* Cd2SeTe (space group P3m1): PBEsol cell volume V 125.0 Å³, number of formula units Z 1
* sodium tetrachloroindate (space group R-3m): PET-MAD-S 1.6 (machine-learned potential) unit cell volume (hexagonal axes) 432.4 Å³, number of formula units Z 3
* WNbO4 (space group Cmmm): PBEsol conventional cell volume (12 atoms) 135.9 Å³
* TiZrSr3O7 (space group I4mm): PBE unit-cell volume 347.0 Å³, number of formula units Z 2